Computed values

With SevenNet-0 (machine-learned potential), we obtain for L12 TaRh3 in Pm-3m a volume of the conventional unit cell of 59.51 Å³ and a number of atoms in the cell of 4.
Calculations on Au3Zn2Al in Cmmm, No. 65 with r²SCAN yield a volume of the conventional unit cell (Z = 2) of 188.9 Å³.